Simulation summary

compound	space group	case	functional	work function φ [eV]
($\bar{1}$11)-oriented ordered NiGe$_{0.125}$Si$_{0.875}$ surface	P$\bar{1}$	non-spin-polarized	r2SCAN	4.7
(110)-oriented CoPt$_{2}$ surface	I4/mmm	t$_{film}$ = 7.6 Å	PBEsol	5.4
(101)-oriented Al$_{8}$Fe$_{4}$La surface	I4/mmm	top layer LaFe$_{2}$Al$_{2}$, then Al	r2SCAN	3.4
(100)-oriented In$_{8}$IrSr$_{2}$ surface	P4/mmm	top layer Sr$_{2}$IrIn$_{3}$, then 5 In	r2SCAN	3.1
(001)-oriented Mo$_{2}$O$_{6}$V surface	P4$_{2}$/mnm	top layer VO$_{2}$, then Mo	r2SCAN	3.9
(100)-oriented B$_{4}$WY surface	Pbam	top layer B (out of YWB), then B, YW (out of YWB), B, B, B, B, YWB, B, B, YWB and B	r2SCAN	4.3
(331)-oriented NaTl-type LiZn surface	Fd$\bar{3}$m	-	PBEsol	3.4
(101)-oriented BeGa$_{2}$Hf surface	P4/mmm	-	r2SCAN	4.1
(100)-oriented AsSc$_{5}$Se$_{5}$ surface	C2/m	t$_{film}$ = 11.4 Å	r2SCAN	3.7
(11$\bar{2}$0)-oriented Au$_{2}$MgYZn$_{2}$ surface	P$\bar{3}$m1	t$_{film}$ = 6.7 Å	LDA	3.8
MnPtAl	P63/mmc	(0001) surface, ending in PtAl over Mn	r2SCAN	4.7
(01$\bar{1}$2)-oriented Ca$_{4}$IrO$_{6}$ surface	R$\bar{3}$c	top layer a half layer of Ca, then O	r2SCAN	1.4
(10$\bar{1}$)-oriented MoNb$_{9}$O$_{25}$ surface	C2	top layer O, then Nb, O (out of NbO), a half layer of O, Nb (out of NbO), O, O and O	r2SCAN+U	3.7
(010)-oriented AuCa$_{2}$N surface	Cmcm	-	r2SCAN	4.0
(100)-oriented Au$_{2}$InY$_{3}$ surface	P4/mmm	top layer a half layer of Au$_{2}$In, then 3 Y	r2SCAN	3.9
(021)-oriented CrB-type HfNi surface	-	top layer a half layer of Ni, then Hf	r2SCAN	4.2
(211)-oriented CoMn$_{7}$ surface	Im$\bar{3}$m	-	r2SCAN	3.5
MoNbS$_{4}$	-	2D sheet	r2SCAN	6.2
(101)-oriented Ni$_{3}$P$_{4}$Sc$_{2}$ surface	Cmce	non-spin-polarized	r2SCAN	4.4
(111)-oriented B$_{4}$Fe$_{3}$Mn surface	Pmm2	top layer 2 B, then 2 Fe	r2SCAN	5.0
(10$\bar{1}$2)-oriented InSn$_{2}$Te$_{3}$ surface	P$\bar{3}$m1	-	r2SCAN+rVV10	4.4
(01$\bar{1}$5)-oriented N$_{4}$Y$_{3}$Zr surface	R$\bar{3}$m	-	r2SCAN	2.2
Ta4NbW5	P4/mmm	(110) surface, 9.1 Å film	r2SCAN	4.8
(111)-oriented Ga$_{3}$RhSc surface	Pm$\bar{3}$m	-	r2SCAN	3.6
(101)-oriented Pt$_{11}$Zr$_{9}$ surface	I4/m	top layer Pt, then Zr and Pt	r2SCAN	3.7
LaGa2Al2	I4/mmm	(101) surface, ending in Al over Ga	r2SCAN	4.5
(0001)-oriented Al$_{3}$C$_{4}$Zr$_{2}$ surface	P6$_{3}$/mmc	top layer Al, then C	r2SCAN	2.9
(103)-oriented Ruddlesden–Popper O$_{10}$Sr$_{4}$V$_{3}$ surface	-	top layer VO, then SrO	r2SCAN	2.8
(11$\bar{2}$8)-oriented LaSnZn surface	P6$_{3}$/mmc	-	r2SCAN	3.5
(001)-oriented AuCaSi surface	Imm2	top layer a half layer of Ca, then 2 Au	r2SCAN	3.3
(001)-oriented CuGe$_{2}$Zr surface	P4/nmm	top layer Zr, then Ge	r2SCAN	3.1
(001)-oriented CuNbTe$_{2}$ surface	P2$_{1}$/m	t$_{film}$ = 20.6 Å	r2SCAN	4.2